DFT results

r2SCAN+rVV10 predicts that vacancy-ordered double perovskite rubidium hexachlorozirconate has a phonon cutoff frequency of 359 cm-1, a highest LO phonon frequency at Γ of 355 cm-1, a first moment of the normalized phonon density of states of 139 cm-1, a Debye temperature Θ$_{D}$ based on the mean phonon frequency ⟨ω⟩ of 268 K, a largest phonon band gap of 96 cm-1 and a zero-point vibrational energy of 25.9 meV per atom.

PBEsol+D3(BJ)-ATM gives strontium hexafluorogermanate (Fm$\bar{3}$m, cubic) a bulk modulus of 56 GPa.

r2SCAN meta-GGA predicts that Mn2Co2RhPtAl2 (P-4m2) has a resistivity × MFP, worst axis of 17.7 ×10⁻¹⁶ Ω m² and a spin polarization of the current of 80 %.

r2SCAN+U predicts that Mn5SnO8 (C2) has a bulk modulus of 144 GPa.

r2SCAN meta-GGA predicts that Ca2PtZn3Ga4 (P-4m2) has an absorption cross section per particle volume (C$_{abs}$/V) for a small sphere immersed in water, 400 to 700 nm of 21 μm²/μm³ and an absorption cross section per particle volume (C$_{abs}$/V) for a small sphere immersed in water, 700 to 1350 nm of 4.6 μm²/μm³.

HSE06 hybrid DFT predicts that In$_{2}$WO$_{6}$ (indium tungsten oxide) (P321, trigonal) has a net magnetic moment μ of 0.00 μB per atom.

PET-OMAD-S+D3(BJ) (machine-learned potential) predicts that MgHgGe$_{2}$As$_{3}$P (P1, triclinic) (remark: without LO-TO splitting) has an ω$_{max}$(Γ) of 379 cm-1.

DFT (PBEsol) gives ordered Mg$_{0.75}$Zn$_{0.25}$Se (P$\bar{4}$3m, cubic) a static dielectric constant κ of 8.0.

r2SCAN meta-GGA gives Ca$_{2}$Ni$_{3}$N$_{2}$ (calcium nickel nitride) (Cmce, orthorhombic) a 3d orbital population per Ni atom (occupied states) of 8.7, a centre of gravity of the occupied Ni 3d states with respect to the Fermi energy of -1.96 eV, a 2p orbital population per N atom (occupied states) of 4.5 and a centre of gravity of the occupied N 2p states with respect to the Fermi energy of -4.85 eV.

a hydrogen-like model (on r2SCAN's band mass) gives carbon incorporated on the arsenic sublattice in BeGeAsP (Cc, monoclinic) (remark: a hydrogen-like estimate) an acceptor level above the VBM of 0.04 eV and an ionization energy of the deepest defect level, measured from the nearer band edge of 0.04 eV.

r2SCAN meta-GGA gives TiNb$_{3}$V$_{8}$ intermetallic (P3m1, trigonal) a shear modulus of 28.8 GPa, an E of 82.2 GPa, a negative ratio of transverse to axial strain of 0.43, a volumetric mass density of 6.79 g/cc, a bulk modulus B of 186 GPa and a universal elastic anisotropy index of 0.33.

r2SCAN meta-GGA predicts that Sc$_{8}$RuIr$_{2}$ intermetallic (C2/m, monoclinic) has a single-crystal elastic constant C46 of 4.3 GPa.

r2SCAN+rVV10 gives TlYTe4 (P4/nmm) a shear modulus of 18 GPa and an E of 49 GPa.

r2SCAN meta-GGA predicts that Cs2NaInI4 (P2/m) has a lowest q = 0 optical phonon frequency ν$_{opt}$ (minus sign if imaginary) of 18.92 cm-1, an average electronic part of the relative permittivity of 3.395 and a direction-averaged n(0) of 1.843.

r2SCAN meta-GGA predicts that Zn$_{4}$V$_{2}$O$_{9}$ (zinc vanadium oxide) (P2$_{1}$, monoclinic) (remark: signs depend on the cell's orientation) has an electronic contribution to the Pockels coefficient r$_{61}$ of 0.07 pm/V, an electronic contribution to the Pockels coefficient r$_{63}$ of -0.27 pm/V, an electronic contribution to the Pockels coefficient r$_{22}$ of -0.03 pm/V, an electronic contribution to the Pockels coefficient r$_{52}$ of -0.26 pm/V, an electronic contribution to the Pockels coefficient r$_{12}$ of 0.07 pm/V and an electronic contribution to the Pockels coefficient r$_{41}$ of -0.26 pm/V.

r2SCAN meta-GGA predicts that Fe$_{2}$Ni$_{9}$Ga intermetallic (P4/mmm, tetragonal) has a shear modulus of 103 GPa, an E of 266 GPa, a negative ratio of transverse to axial strain of 0.29, a volumetric mass density of 8.99 g/cc, a bulk modulus B of 208 GPa and a universal elastic anisotropy index of 0.86.